Li$_{2}$Si$_{3}$O$_{7}$ (#57), at T = 300 K
functional: r2SCAN
phonon thermal conductivity: 4.3 W/m·K
κ$_{lat}$ without phonon-isotope scattering: 4.4 W/m·K
lattice thermal conductivity κ$_{L}$ for 100 nm grains: 3.6 W/m·K
thermal diffusivity due to phonons: 2.0 mm²/s
isochoric volumetric heat capacity: 2.15 MJ/(m³ K)
heat-capacity-weighted anharmonic linewidth (% of frequency): 1.9

NaGe$_{3}$P$_{3}$ (#26), at T = 300 K
functional: r2SCAN
phonon thermal conductivity: 4.3 W/m·K
κ$_{lat}$ without phonon-isotope scattering: 4.4 W/m·K
lattice thermal conductivity κ$_{L}$ for 100 nm grains: 2.9 W/m·K
thermal diffusivity due to phonons: 2.6 mm²/s
isochoric volumetric heat capacity: 1.63 MJ/(m³ K)
heat-capacity-weighted anharmonic linewidth (% of frequency): 1.1

layered Li$_{2}$MnO$_{3}$ (#12), at T = 600 K
functional: r2SCAN+U
phonon thermal conductivity along the a axis: 5.5 W/m·K
κ$_{L}$ along b: 5.2 W/m·K
lattice thermal conductivity κ$_{l}$ in the c direction: 3.6 W/m·K

VO(PO$_{4}$) (#85), at T = 300 K
functional: r2SCAN+rVV10
phonon thermal conductivity along the a axis: 13 W/m·K
κ$_{L}$ along b: 13 W/m·K
lattice thermal conductivity κ$_{l}$ in the c direction: 3.9 W/m·K